With r2SCAN meta-GGA, we obtain for the Y-Rh-Ir compound Y$_3$RhIr$_2$ (Cmmm) an elastic constant (C11) of 189 GPa, an elastic constant (C12) of 86.9 GPa and an elastic constant (C22) of 186 GPa. Calculations on TlC$_3$ON$_3$ (C2/c) with r2SCAN meta-GGA yield an elastic constant (C46) of -1.4 GPa. Calculations on CaLaCrTaO$_6$ (Pc) with r²SCAN+U and HSE06 yield an elastic constant (C46) of -8.2 GPa. Calculations on Ti$_2$Ni$_9$As (titanium nickel arsenide) (P4/mmm) with r2SCAN meta-GGA yield an elastic constant (C11) of 311 GPa, an elastic constant (C12) of 159 GPa, an elastic constant (C13) of 162 GPa, an elastic constant (C33) of 298 GPa, an elastic constant (C44) of 116 GPa and an elastic constant (C66) of 124 GPa. Calculations on SrNi$_2$Ti$_2$O$_7$ (strontium nickel titanium oxide) (Fmm2) with r²SCAN+U yield an elastic constant (C11) of 266 GPa, an elastic constant (C12) of 102 GPa, an elastic constant (C13) of 66.4 GPa, an elastic constant (C22) of 256 GPa, an elastic constant (C23) of 98.6 GPa and an elastic constant (C33) of 237 GPa. With r²SCAN+rVV10, we obtain for W$_3$MoTe$_4$Se$_4$ (P$\bar{6}$m2) an elastic constant (C11) of 168 GPa, an elastic constant (C12) of 33.3 GPa, an elastic constant (C13) of 11.4 GPa, an elastic constant (C33) of 47.3 GPa and an elastic constant (C44) of 17.4 GPa. With r2SCAN meta-GGA, we obtain for YV$_2$Ge$_2$ (yttrium vanadium germanide) (I4/mmm) an elastic constant (C11) of 125 GPa, an elastic constant (C12) of 95.6 GPa, an elastic constant (C13) of 65.0 GPa, an elastic constant (C33) of 246 GPa, an elastic constant (C44) of 90.6 GPa and an elastic constant (C66) of 88.7 GPa. With r²SCAN+rVV10, we obtain for C$_7$H$_{14}$NNaO$_9$P$_2$ (P$\bar{1}$) an elastic constant (C24) of 0.4 GPa, an elastic constant (C25) of 0.2 GPa, an elastic constant (C26) of -2.7 GPa, an elastic constant (C34) of 3.9 GPa, an elastic constant (C35) of 3.8 GPa and an elastic constant (C36) of 7.7 GPa. Calculations on Cr$_2$Ti$_5$O$_{13}$ (chromium titanium oxide) (P$\bar{1}$) with r²SCAN+U yield an elastic constant (C11) of 319 GPa, an elastic constant (C12) of 135 GPa, an elastic constant (C13) of 140 GPa, an elastic constant (C22) of 386 GPa, an elastic constant (C23) of 127 GPa and an elastic constant (C33) of 389 GPa. With r2SCAN meta-GGA, we obtain for ZnGeAsP (I2$_1$2$_1$2$_1$) an elastic constant (C44) of 63.9 GPa, an elastic constant (C55) of 62.9 GPa and an elastic constant (C66) of 62.8 GPa. Calculations on the Ag-Au-In compound Ag$_3$Au$_3$In$_2$ (Pmmm) with r2SCAN meta-GGA yield an elastic constant (C44) of 33.7 GPa, an elastic constant (C55) of 41.5 GPa and an elastic constant (C66) of 21.1 GPa. With r²SCAN+U, we obtain for Zn$_3$MnF$_8$ (zinc manganese fluoride) (Cm) an elastic constant (C11) of 105 GPa, an elastic constant (C12) of 53.8 GPa, an elastic constant (C13) of 60.1 GPa, an elastic constant (C22) of 121 GPa, an elastic constant (C23) of 57.2 GPa and an elastic constant (C33) of 134 GPa. With r2SCAN meta-GGA, we obtain for Ba$_4$ScIr$_3$O$_{12}$ (barium scandium iridium oxide) (R$\bar{3}$m) an elastic constant (C11) of 185 GPa, an elastic constant (C12) of 104 GPa, an elastic constant (C13) of 82.1 GPa and an elastic constant (C33) of 244 GPa. With r²SCAN+rVV10, we obtain for La$_4$GeBiS$_2$ (P2/m) an elastic constant (C11) of 108 GPa, an elastic constant (C12) of 36.9 GPa, an elastic constant (C13) of 47.0 GPa, an elastic constant (C22) of 117 GPa, an elastic constant (C23) of 51.9 GPa and an elastic constant (C33) of 105 GPa. Calculations on Ni$_3$RhAs$_8$ (nickel rhodium arsenide) (P2/m) with r2SCAN meta-GGA yield an elastic constant (C46) of -3.3 GPa. Calculations on SrCoF$_4$ (strontium cobalt fluoride) (I4$_1$/a) with r²SCAN+U (remark: elastically unstable) yield an elastic constant (C16) of 30.1 GPa. Calculations on VMn$_5$Si$_2$ (vanadium manganese silicide) (R$\bar{3}$m) with r2SCAN meta-GGA yield an elastic constant (C11) of 428 GPa, an elastic constant (C12) of 149 GPa, an elastic constant (C13) of 112 GPa, an elastic constant (C33) of 447 GPa, an elastic constant (C44) of 111 GPa and an elastic constant (C14) of -33.2 GPa. With r2SCAN meta-GGA, we obtain for YCoGa$_3$Ge (yttrium cobalt gallium germanide) (I4mm) an elastic constant (C11) of 191 GPa, an elastic constant (C12) of 35.6 GPa, an elastic constant (C13) of 60.9 GPa, an elastic constant (C33) of 177 GPa, an elastic constant (C44) of 51.9 GPa and an elastic constant (C66) of 50.3 GPa. Calculations on CuCrGeS$_4$ (Imma) with r2SCAN meta-GGA yield an elastic constant (C44) of 68.4 GPa, an elastic constant (C55) of 62.9 GPa and an elastic constant (C66) of 35.7 GPa. With r2SCAN meta-GGA, we obtain for MgGaON (Pca21) an elastic constant (C11) of 267 GPa, an elastic constant (C12) of 110 GPa, an elastic constant (C13) of 95.6 GPa, an elastic constant (C22) of 244 GPa, an elastic constant (C23) of 91.9 GPa and an elastic constant (C33) of 279 GPa. With r2SCAN meta-GGA, we obtain for the La-Ni-Au compound La$_8$NiAu$_2$ (C2/m) an elastic constant (C46) of 4.0 GPa. Calculations on Ba$_2$Ag$_2$CuMgF$_{14}$ (C2/c) with r2SCAN meta-GGA yield an elastic constant (C44) of 19.0 GPa, an elastic constant (C55) of 22.3 GPa, an elastic constant (C66) of 20.7 GPa, an elastic constant (C15) of -1.0 GPa, an elastic constant (C25) of -1.3 GPa and an elastic constant (C35) of 0.0 GPa. With r2SCAN meta-GGA, we obtain for the Y-Ir-Ga compound YIr$_3$Ga$_2$ (P6/mmm) an elastic constant (C11) of 314 GPa, an elastic constant (C12) of 107 GPa, an elastic constant (C13) of 142 GPa, an elastic constant (C33) of 353 GPa and an elastic constant (C44) of 92.7 GPa. With r²SCAN+U, we obtain for Ba$_3$Mo$_2$O$_2$(PO$_4$)$_4$ (P$\bar{1}$) an elastic constant (C24) of 1.8 GPa, an elastic constant (C25) of 2.5 GPa, an elastic constant (C26) of -1.2 GPa, an elastic constant (C34) of 12.6 GPa, an elastic constant (C35) of 13.1 GPa and an elastic constant (C36) of 1.7 GPa.